With HSE, we obtain for orthorhombic Mn<sub>2</sub>Co<sub>3</sub>Si [#65] a total magnetic moment per atom of 1.7 μB/atom.
Calculations on monoclinic Sr<sub>4</sub>BiO<sub>7</sub> [#4] with r²SCAN (remark: the magnetic order is undecided) yield a total magnetic moment per atom of 0.1 μB/atom.
With r²SCAN, we obtain for monoclinic Ni<sub>2</sub>FeGe [#11] a total magnetic moment per atom of 0.0 μB/atom.
Calculations on monoclinic HfTi<sub>2</sub>TaNbC<sub>4</sub>N [#8] with r²SCAN yield a total magnetic moment per atom of 0.0 μB/atom.